When Pt4Al7Sn (space group P-43m, #215) is calculated with r2SCAN, the conventional cell volume (12 atoms) is 212.9 Å³.